At the PBE+D3(BJ) level, CdSnSi2O7 (space group C2) shows a unit cell volume of 266.7 Å³ and a number of formula units Z of 2. At the r2SCANh level, BiCu2Mg28AlO32 (space group Cmmm) shows a unit cell volume (128 atoms) of 1222 Å³. According to r2SCAN+U+rVV10, CoSb2F8 (space group C2/m) has a unit-cell volume (Z = 2) of 365.4 Å³. According to PBEsol, Co5Ga (space group Cmmm) has a unit cell volume (12 atoms) of 129.6 Å³ and a volume per atom of 10.80 Å³. According to HSE06, GaSb (space group Fm-3m) has a volume of the unit cell of 188.6 Å³, a number of formula units Z of 4 and a volume per atom of 23.57 Å³. At the r²SCAN level, YNi4Si (space group P6/mmm) shows a volume of the unit cell (Z = 2) of 162.1 Å³. According to LAK, monoclinic copper(II) oxide has a unit-cell volume of 90.08 Å³ and a number of formula units Z of 4. According to PBE, Al2NP (space group R3m) has a unit cell volume (hexagonal axes) of 183.4 Å³ and a number of atoms in the cell of 12. According to PET-OMat-S (machine-learned potential), TaV2C3 (space group P-62c) has a volume of the unit cell (12 atoms) of 120.6 Å³. At the PBEsol level, RuPd (space group P4/mmm) shows a unit-cell volume (2 atoms) of 27.78 Å³. At the mBEEF level, La2Pd4GaAl3 (space group P-4m2) shows a volume of the unit cell (10 atoms) of 194.0 Å³. According to SOGGA, TiCo3CuAl (space group Amm2) has a volume of the unit cell of 139.0 Å³ and a number of atoms in the cell of 12. According to SevenNet-0 (machine-learned potential), Ti4HF7 (space group P-43m) has a unit-cell volume (12 atoms) of 129.3 Å³ and a volume per atom of 10.78 Å³. At the vdW-DF-cx level, C15 ScIr2 shows a cell volume of 394.8 Å³, a number of atoms in the cell of 24 and a volume per atom of 16.45 Å³. According to PBEsol, In2GaNAs2 (space group Imm2) has a unit cell volume (12 atoms) of 256.4 Å³ and a volume per atom of 21.37 Å³. At the PBEsol level, ordered Mg0.5Zn0.5Te (space group I-42d) shows a volume of the unit cell of 489.1 Å³ and a number of atoms in the cell of 16. At the PBEsol level, Mn2AlB2 MAB phase (space group Cmmm) shows a conventional cell volume (10 atoms) of 88.35 Å³ and a volume per atom of 8.835 Å³. At the r²SCAN level, Pd3Au2Ga8 (space group Cmmm) shows a volume of the conventional unit cell (Z = 2) of 450.1 Å³ and a volume per atom of 17.31 Å³. According to PBEsol, Ag2CoSn (space group P4/nmm) has a cell volume V of 127.9 Å³ and a number of atoms in the cell of 8. According to r²SCAN, RuAsP (space group P2/m) has a volume of the unit cell of 94.32 Å³, a number of atoms in the cell of 6 and a volume per atom of 15.72 Å³. At the LDA level, BaPdSiGe2 (space group I4mm) shows a unit cell volume (10 atoms) of 200.3 Å³. At the r²SCAN level, magnesium thioindate (space group P3m1) shows a conventional cell volume of 341.5 Å³ and a number of formula units Z of 2. According to PET-MAD-S 1.6 (machine-learned potential), L12 AgPt3 (space group Pm-3m) has a cell volume of 62.69 Å³ and a number of formula units Z of 1. According to r²SCAN, CaCu5-type ThIr5 has a conventional cell volume of 105.7 Å³ and a number of formula units Z of 1. At the r2SCAN+rVV10 level, BaGaAs (space group C2/m) shows a unit cell volume of 339.4 Å³, a number of atoms in the cell of 12 and a volume per atom of 28.28 Å³. According to r²SCAN, RbNa2NbO4 (space group I-42m) has a cell volume of 268.0 Å³, a number of atoms in the cell of 16 and a volume per atom of 16.75 Å³. At the HSE06 level, La3Au2Sn4 (space group C2/m) shows a cell volume of 502.3 Å³ and a number of atoms in the cell of 18. According to PET-OMat-S (machine-learned potential), V2MoRu (space group Fm-3m) has a volume of the conventional unit cell of 223.6 Å³ and a number of atoms in the cell of 16. At the HSE06+D3(BJ) level, R-Nb2O5 (space group C2/m) shows a unit cell volume (Z = 2) of 191.3 Å³. At the PBEsol level, anticotunnite lithia shows a cell volume (12 atoms) of 91.17 Å³. According to rev-vdW-DF2, Sn3Ti2SSe9 (space group P3m1) has a unit cell volume (15 atoms) of 362.4 Å³. At the r²SCAN level, arsenic dioxide (space group I4_1/amd) shows a unit cell volume of 146.8 Å³ and a number of formula units Z of 4.